Task: estimate the HSE06+D3 result for Bi3AsTe6 in P21/m, #11.
Answer: net moment 0.00 μB/formula unit

Q: What does DFT (r2SCAN) give for Zr10Pb3Bi3 in P-62m?
A: The net moment is 0.70 μB/formula unit.

Q: What does DFT (r2SCAN) give for YZrF7 in P21, #4?
A: The net moment is 0.00 μB/formula unit.

Task: estimate the r2SCAN+rVV10 result for TiReS3Se in P3m1, #156 (remark: another spin order may be lower).
Answer: net moment 0.80 μB/formula unit